First-principles data

r2SCAN predicts that Na2BeGeO4 (P21/c) has a maximum polar-mode LO frequency ωLO of 988 cm^-1.

r2SCAN gives orthorhombic Ca3SnF2 (Cmcm) a maximum polar-mode LO frequency ωLO of 407 cm^-1.